Calculated properties

Ga1 Hf1 Ni2 in Immm; BEEF-vdW; unit-cell volume: 113.3 Å³; number of atoms in the cell: 8
Fe1 Nb2 Ni3 in P63/mmc; r2SCAN; unit-cell volume: 156.7 Å³; number of atoms in the cell: 12
Pt2CuAl in I4/mmm; r2SCAN; unit-cell volume: 110.1 Å³; number of formula units Z: 2
As1 Rb3 Se4 in I-43m; vdW-DF2; unit-cell volume (Z = 2): 600.3 Å³
WBiBr in P-6m2; rev-vdW-DF2; unit-cell volume (Z = 2): 140.5 Å³
F6 Hg1 Lu1 Na1 in P-3; PBE0; unit-cell volume (18 atoms): 220.5 Å³
Au4 In1 in Imma; r2SCAN; unit-cell volume (20 atoms): 371.4 Å³
B3 Fe1 Rh6 in Cm; r2SCAN; unit-cell volume (Z = 4): 456.4 Å³